According to HSE, Pt at the Ru position in Ru₂Al₃ [I4/mmm] (1 in every 10 substituted) has a density of electronic states g(E) within roughly 0.4 eV on either side of the Fermi level of 0.170 states/eV per atom. According to HISS+SOC, ordered PbS₀.₈Se₀.₂ [R3̄m] has a calculated E_g^dir of 0.362 eV.